r2SCAN run on CuLuTe2 (P21/m) finished: cell volume V = 217.2 Å³, number of atoms in the cell = 8
r2SCAN+U+rVV10 run on F4V (C2/c) finished: unit cell volume (160 atoms) = 2056 Å³, volume per atom = 12.85 Å³
SOGGA run on Ni2YZn3 (P6/mmm) finished: volume of the conventional unit cell = 88.11 Å³, number of formula units Z = 1
r2SCAN+rVV10 run on NbS4Tl3 (I-43m) finished: unit-cell volume (16 atoms) = 445.4 Å³
r2SCAN+rVV10 run on AsNdSe (Pnma) finished: cell volume (12 atoms) = 289.4 Å³
r2SCAN run on HfP4Zr3 (Pm-3m) finished: cell volume V = 146.6 Å³, number of formula units Z = 1
r2SCAN run on WVSiGe3 (Cm) finished: unit cell volume = 171.7 Å³, number of atoms in the cell = 12
r2SCAN run on Ga5La4Ni2 (P2/m) finished: unit cell volume (11 atoms) = 258.3 Å³, volume per atom = 23.48 Å³
r2SCAN run on NNi2Ti6 (C2/m) finished: cell volume = 252.0 Å³, number of atoms in the cell = 18, volume per atom = 14.00 Å³
r2SCAN+U run on CaCoO8P2 (C2/m) finished: volume of the unit cell = 287.8 Å³, number of atoms in the cell = 24, volume per atom = 11.99 Å³
r2SCAN+rVV10 run on AgCuSe4Tl2 (I-4) finished: volume of the conventional unit cell = 430.7 Å³, number of atoms in the cell = 16
SevenNet-l3i5 (machine-learned potential) run on CaO6SrTi2 (P4/mmm) finished: conventional cell volume (10 atoms) = 120.0 Å³, volume per atom = 12.00 Å³
PBEsol run on C4Si3Ta (P3m1) finished: conventional cell volume = 90.36 Å³, number of formula units Z = 1
SevenNet-0+D3(BJ) (machine-learned potential) run on CsRbSn4Br10 (I422) finished: unit cell volume (32 atoms) = 1065 Å³, volume per atom = 33.28 Å³
HSE06 run on C2HfMoW (R3m) finished: unit cell volume (hexagonal axes) = 188.1 Å³, number of atoms in the cell = 15, volume per atom = 12.54 Å³
MACE-MPA-0 (machine-learned potential) run on C16 FeZr2 finished: cell volume V (Z = 4) = 222.5 Å³, volume per atom = 18.54 Å³
PET-OMat-S (machine-learned potential) run on Ta4Nb4CP7 (Imm2) finished: unit cell volume = 499.3 Å³, number of atoms in the cell = 32, volume per atom = 15.60 Å³
GFN1-xTB (tight binding) run on diamond-cubic Ge finished: unit cell volume = 195.1 Å³, number of atoms in the cell = 8
r2SCANh run on BiO4Sc (P2/c) finished: unit cell volume (Z = 2) = 149.8 Å³
PBEsol run on Al2CuIr2MnZr2 (Fmm2) finished: conventional cell volume = 954.2 Å³, number of formula units Z = 8
rVV10 run on D022 Al3Ta finished: cell volume V = 128.0 Å³, number of formula units Z = 2, volume per atom = 16.00 Å³
PBEsol run on MgZnSSe (Pmm2) finished: cell volume V = 89.61 Å³, number of formula units Z = 1
PBEsol run on SrCuNi2F8 (Cmmm) finished: unit cell volume = 310.0 Å³, number of formula units Z = 2
LDA run on MoSe2Te2Zr (P3m1) finished: volume of the unit cell = 136.2 Å³, number of formula units Z = 1